DFT results

Ta2Cr3B4 [P21/c] by r2SCAN → PDOS(E_F) of tantalum 5d orbitals per eV per atom of Ta 0.34, PDOS(E_F) of chromium 3d orbitals per eV per atom of Cr 1.10, PDOS(E_F) of boron 2p orbitals per eV per atom of B 0.072
γ-Na2B4O7 [P-1, #2] by r2SCAN → heat of formation -2.5 eV/atom; vs experiment: Na2B4O7 (β, triclinic, P-1): formation enthalpy -786.4 kcal/mol, or -2.623 eV/atom
CaGdNi2Zn [Imm2, #44], gadolinium-155 Mössbauer spectra by r2SCAN → Gd Mössbauer isomer shift with respect to a source in SmPd3 0.09 mm/s, Gd quadrupole interaction eQV_zz 5.45 mm/s, EFG V_zz (Gd) 12.4 ×10²¹ V/m², quadrupole asymmetry parameter for gadolinium 0.42
Sr2YMnS5 [Cmc21], at 300 K by r2SCAN → κ_lat (a axis) 2.6 W m⁻¹ K⁻¹, lattice thermal conductivity along the b axis 0.71 W m⁻¹ K⁻¹, lattice part of the thermal conductivity along c 0.96 W m⁻¹ K⁻¹